{"formula": "Y2CrVO8", "sg": "F222", "xc": "r2SCAN+U", "cell volume [Å³]": 635.5, "number of formula units Z": 4, "volume per atom [Å³]": 13.24}
{"formula": "NbIrCo₂", "sg": "Amm2, #38", "xc": "GGA-PBEsol", "cell volume [Å³]": 203.8, "number of formula units Z": 4}
{"formula": "Li₃Al₂", "sg": "R3̄m, #166", "xc": "GGA-PBE", "cell volume (hexagonal axes) [Å³]": 241.9, "number of atoms in the cell": 15}
{"formula": "Sr₃Zn₄", "sg": "Immm, #71", "xc": "r²SCAN", "cell volume (Z = 2) [Å³]": 402.6}
{"formula": "BaSrZr2O6", "sg": "Fm-3m", "xc": "r2SCAN+rVV10", "cell volume [Å³]": 578.4, "number of formula units Z": 4}
{"formula": "In₃AsS₂", "sg": "C2/m, #12", "xc": "r2SCAN-L", "cell volume (12 atoms) [Å³]": 272.8}
{"formula": "TiMoN", "sg": "I4₁md, #109", "xc": "PET-MAD-S 1.6 (machine-learned potential)", "cell volume (Z = 4) [Å³]": 144.7}
{"formula": "LaGaOSe₂", "sg": "Pca2₁, #29", "xc": "r²SCAN", "cell volume (Z = 4) [Å³]": 441.0, "volume per atom [Å³]": 22.05}
{"formula": "NaRuFeP₂", "sg": "I4̄m2, #119", "xc": "r²SCAN", "cell volume (Z = 2) [Å³]": 145.3, "volume per atom [Å³]": 14.53}
{"formula": "Pd₃Cd", "sg": "Pm3̄m, #221", "xc": "mBEEF", "cell volume [Å³]": 63.23, "number of atoms in the cell": 4}
{"formula": "C₉H₁₁NO₃", "sg": "P1, #1", "xc": "optB88-vdW", "cell volume (24 atoms) [Å³]": 211.8}
{"formula": "RbK3Hg4Sb4Te10Se2", "sg": "Pm", "xc": "r2SCANh", "cell volume [Å³]": 911.0, "number of formula units Z": 1}
{"formula": "Ag₄CuAu₃As₄", "sg": "I4̄2m, #121", "xc": "HISS", "cell volume [Å³]": 445.0, "number of atoms in the cell": 24}
{"formula": "MgTiO3", "sg": "R-3c", "xc": "r²SCAN", "cell volume (hexagonal axes, Z = 6) [Å³]": 306.6}
{"formula": "YCd₂PO₆", "sg": "R3̄, #148", "xc": "GGA-PBEsol", "cell volume (hexagonal axes) [Å³]": 333.6, "number of atoms in the cell": 30}
{"formula": "SiSe", "sg": "Cmc2₁, #36", "xc": "BEEF-vdW", "cell volume [Å³]": 215.6, "number of formula units Z": 4, "volume per atom [Å³]": 26.95}
{"formula": "RhSeCl", "sg": "P6₃mc, #186", "xc": "r2SCAN+rVV10", "cell volume (Z = 2) [Å³]": 124.9, "volume per atom [Å³]": 20.82}
{"formula": "chalcopyrite ZnGeAs₂", "sg": "I4̄2d, #122", "xc": "vdW-DF3-opt2", "cell volume (Z = 4) [Å³]": 367.2}
{"formula": "BeCO3", "sg": "Pna21", "xc": "GGA-PBE", "cell volume [Å³]": 220.4, "number of formula units Z": 4}
{"formula": "MgNi", "sg": "P4/mmm, #123", "xc": "GGA-PBEsol", "cell volume (2 atoms) [Å³]": 27.27, "volume per atom [Å³]": 13.63}
{"formula": "NbVO₄", "sg": "Pbcn, #60", "xc": "HSE", "cell volume [Å³]": 256.8, "number of atoms in the cell": 24}
{"formula": "GeCSi₆", "sg": "Pm, #6", "xc": "HSE", "cell volume [Å³]": 140.6, "number of atoms in the cell": 8}
{"formula": "SmFe9Cd2", "sg": "P4/mbm", "xc": "GGA-PBE", "cell volume (24 atoms) [Å³]": 356.6}
{"formula": "Li₂CdSiSe₂STe", "sg": "Cm, #8", "xc": "GGA-PBEsol", "cell volume [Å³]": 381.4, "number of formula units Z": 2}
{"formula": "Mg2Pt2Ga", "sg": "Immm", "xc": "PET-MAD-S 1.6 (machine-learned potential)", "cell volume [Å³]": 173.6, "number of atoms in the cell": 10, "volume per atom [Å³]": 17.36}
{"formula": "Ba₂Pa(SH)S₄", "sg": "Cmc2₁, #36", "xc": "r2SCAN+rVV10", "cell volume (36 atoms) [Å³]": 914.4, "volume per atom [Å³]": 25.40}
{"formula": "ScInSb₂B₃N₃Te₆", "sg": "P3, #143", "xc": "rev-vdW-DF2", "cell volume (Z = 1) [Å³]": 391.7}
{"formula": "Mg₃BN₃", "sg": "P6₃/mmc, #194", "xc": "LDA", "cell volume (14 atoms) [Å³]": 167.9}
{"formula": "Rb₂ThUO₆", "sg": "Fm3̄m, #225", "xc": "r²SCAN", "cell volume [Å³]": 686.8, "number of formula units Z": 4, "volume per atom [Å³]": 17.17}
{"formula": "Be₂B₂O₅", "sg": "C2/c, #15", "xc": "r²SCAN", "cell volume (Z = 4) [Å³]": 339.8}
{"formula": "Nb₂Se₅", "sg": "Pmm2, #25", "xc": "MACE-MPA-0 (machine-learned potential)", "cell volume [Å³]": 377.8, "number of formula units Z": 2, "volume per atom [Å³]": 26.98}
{"formula": "Y₁₀FeNiTe₈", "sg": "P4/m, #83", "xc": "MACE-MPA-0 (machine-learned potential)", "cell volume [Å³]": 568.2, "number of atoms in the cell": 20, "volume per atom [Å³]": 28.41}